First-principles data

According to GGA-PBE, Ge3Si3N8 (No. 44) has a volume of the conventional unit cell of 261.0 Å³, a number of atoms in the cell of 28 and a volume per atom of 9.320 Å³.
At the r2SCAN+rVV10 level, Rb4CaCl6 (No. 167) shows a volume of the conventional unit cell (hexagonal axes, 66 atoms) of 2097 Å³.
According to HSE06, Mg2AgZnHg2 (No. 12) has a volume of the conventional unit cell (Z = 2) of 242.6 Å³.
At the rev-vdW-DF2 level, SnZrWSe6 (No. 156) shows a volume of the conventional unit cell of 214.2 Å³ and a number of formula units Z of 1.
At the r²SCAN level, Mg4Sn2Bi (No. 11) shows a volume of the conventional unit cell of 346.9 Å³ and a number of atoms in the cell of 14.
According to optB86b-vdW, beta-sodium ferrite has a volume of the conventional unit cell of 215.2 Å³ and a number of atoms in the cell of 16.
According to r²SCAN, V4CrOs (No. 65) has a volume of the conventional unit cell of 155.4 Å³ and a number of formula units Z of 2.
According to r²SCAN, Pd8Sn (I4/mmm) has a volume of the conventional unit cell (Z = 2) of 276.5 Å³ and a volume per atom of 15.36 Å³.
According to r²SCAN, Li3Co4S8 (No. 164) has a volume of the conventional unit cell of 221.4 Å³, a number of formula units Z of 1 and a volume per atom of 14.76 Å³.
According to r2SCAN+D3(BJ), AlB5N5P (P3m1) has a volume of the conventional unit cell of 122.1 Å³ and a number of atoms in the cell of 12.
According to r²SCAN, CaZn11Al (No. 12) has a volume of the conventional unit cell (26 atoms) of 403.5 Å³.
According to LDA, CeAu2Sn2 (No. 139) has a volume of the conventional unit cell (10 atoms) of 228.9 Å³.